Simulation summary

Calculations on NbAgAu [P4/nmm] with DFT (r2SCAN) yield a distance to the convex hull of 22 meV atom⁻¹, an energy of cohesion of 4.35 eV/atom, a N(EF) of 0.36 per eV per atom, a bare electronic specific heat coefficient γ of 2.55 mJ/(mol K²), a ρ of 12.58 g/cm³ and an energy of formation including the spin-orbit interaction of -0.124 eV/atom. Calculations on La3Pt4P2 [C2/m] with DFT (r2SCAN) yield a distance to the convex hull of 8 meV atom⁻¹, an energy of cohesion of 6.00 eV/atom, a N(EF) of 0.36 per eV per atom, a bare electronic specific heat coefficient γ of 7.56 mJ/(mol K²), a ρ of 10.67 g/cm³ and an energy of formation including the spin-orbit interaction of -1.391 eV/atom. With DFT (r2SCAN), we obtain for MoMn5Co6 [Immm] a distance to the convex hull of 35 meV atom⁻¹, an energy of cohesion of 4.31 eV/atom, a N(EF) of 0.51 per eV per atom, a bare electronic specific heat coefficient γ of 14.3 mJ/(mol K²) and a ρ of 8.35 g/cm³. Calculations on HgZn3S4 [Pmn21] with DFT (r2SCAN) yield a vibrational entropy S_vib at T = 50 K of 38.4 J/(mol K), a vibrational entropy S_vib at T = 100 K of 95.2 J/(mol K), a vibrational entropy S_vib at T = 200 K of 192.0 J/(mol K), a vibrational entropy S_vib at T = 298 K of 261.6 J/(mol K), a vibrational entropy S_vib at T = 600 K of 394.4 J/(mol K) and a vibrational entropy S_vib at T = 1000 K of 495.2 J/(mol K).